Sr2Pd4Zn3Sn (P-4m2) was studied in DFT (r2SCAN), where its mean Bader basin volume (Sr) equals 18.8 Å³, its mean Bader basin volume (Pd) equals 23.8 Å³, its mean Bader basin volume (Zn) equals 16.4 Å³ and its mean Bader basin volume (Sn) equals 22.9 Å³. Within r2SCAN+rVV10, amorphous 58SnO₂–27ZnO–15WO₃ (mol%) (remark: a learned potential made the glass) is found to have a mean Born charge (O) of -2.08 e, a mean Born charge (Sn) of 4.18 e, a mean Born charge (W) of 5.80 e and a mean Born charge (Zn) of 2.28 e.